DFT results

zinc-blende cadmium selenide, -3% (110) biaxial strain, out-of-plane dimension fixed; bond-order (force field); energy relative to the unstrained structure: 22.26 meV/atom; mean in-plane stress (negative in compression): -4.703 GPa
MoO3 (molybdenum(VI) oxide) (No. 7); r²SCAN (remark: signs depend on the cell's orientation); d33 coefficient for second-harmonic generation: 47.8 pm/V; d11 coefficient for second-harmonic generation: 35.4 pm/V; d12 coefficient for second-harmonic generation: 32.7 pm/V; d32 coefficient for second-harmonic generation: 2.92 pm/V; d13 coefficient for second-harmonic generation: 2.75 pm/V; d31 coefficient for second-harmonic generation: -0.69 pm/V
B2 NiMn (Pm-3m), +4.5% uniaxial strain along [111]; HSE06 (remark: without LO-TO splitting); highest phonon wavenumber at q = 0 (without LO–TO splitting): 257 cm-1
VNiPt6 (P4/mmm); r²SCAN; V-site μ_spin magnitude (incl. SOC): 1.35 Bohr magnetons; Ni-site μ_spin magnitude (incl. SOC): 1.03 Bohr magnetons
HfS3 (hafnium trisulfide) (No. 11); r²SCAN+rVV10; pressure coefficient of the highest-frequency mode: -0.3 cm-1/GPa; Grüneisen parameter γ_i of the highest-wavenumber mode: -0.02; smallest Gruneisen parameter of phonon modes at 50 cm-1 and above: -0.05; incompressibility: 40 GPa
Y3AsTe2 (No. 164); r²SCAN+rVV10; N(E_F) including spin-orbit coupling: 0.43 per eV per atom
Ga2AlPAs2 (No. 119); PBEsol; E_form: -0.4 eV/atom
Ti2V2C3 (titanium vanadium carbide) (No. 12), (100) face, top layer half a layer of C, then Ti; r²SCAN; mean in-plane tensile surface stress: 0.0 N/m
Ba2SnS4 (barium tin sulfide) (No. 14); r²SCAN+rVV10; stiffness coefficient c44: 20.0 GPa; stiffness coefficient c55: 10.3 GPa; stiffness coefficient c66: 24.2 GPa; stiffness coefficient c15: -6.6 GPa; stiffness coefficient c25: 1.9 GPa; stiffness coefficient c35: -1.0 GPa
RbAgInBr6 (rubidium silver indium bromide) (No. 5); r²SCAN+rVV10; volume per atom: 35 Å³ per atom
Ca11Si4O18S (I4/mmm); r²SCAN; V_zz(Si): 0.51 ×10²¹ V/m²; asymmetry parameter of the electric field gradient at Si: 0.95; V_zz(S): 1.21 ×10²¹ V/m²; asymmetry parameter of the electric field gradient at S: 0.00; unsigned quadrupole coupling constant (QCC) of S: 2.03 MHz; highest-frequency S NQR line: 1.02 MHz
Sr-Al-Sn compound Sr3Al2Sn2 (No. 71); r²SCAN + spin-orbit coupling (remark: The undoped crystal's own electrons and holes change the coefficient by 10 μV/K or more up to 10²¹ per cm³ at 300 K, up to 10²¹ at 600 K and up to 10²¹ at 900 K, and the second set's often at heavier doping and lower temperature too. Those values, of which some even have their sign reversed, hang on the overlap, and on giving electrons and holes the same relaxation time. r2SCAN can close a real gap. HSE06 gives these bands no gap); Seebeck tensor component S_aa at 300 K without doping: -11 uV/K; Seebeck tensor component S_aa at 600 K without doping: -20 uV/K; Seebeck tensor component S_aa at 900 K without doping: -28 uV/K; intrinsic Seebeck coefficient along the b axis at 300 K: 9 uV/K; intrinsic Seebeck coefficient along the b axis at 600 K: 13 uV/K; intrinsic Seebeck coefficient along the b axis at 900 K: 14 uV/K
Ca3Ni2Zn2P4 (calcium nickel zinc phosphide) (No. 164); r²SCAN; slope of ln(magnetic moment) vs. ln(volume): 0.68; bulk modulus −V(∂P/∂V): 82.8 GPa
Ba-Pd-Sn-Bi compound Ba2Pd4SnBi3 (No. 115); r²SCAN+rVV10; unscreened Drude ħω_p: 4.15 eV; lowest of the three principal unscreened plasma energies: 2.39 eV; energy of the lowest plasmon mode: 10.81 eV; Q_LSP (−ε′/ε″) at 633 nm: 0.76; solar absorptance at zero transmittance: 42 %; visible transmittance T_vis at a film thickness of 10 nm: 56 %
rhodium (111) in contact with tungsten monoboride (110) (α-MoB structure); r²SCAN+rVV10; vertical distance across the interface: 1.68 angstrom
Zr-Nb-V compound ZrNb3V8 (No. 156), Fe at the vanadium position (Fe_V) (site 2 of 4), 1 in every 24 substituted; PBEsol; substitutional energy: -0.9 eV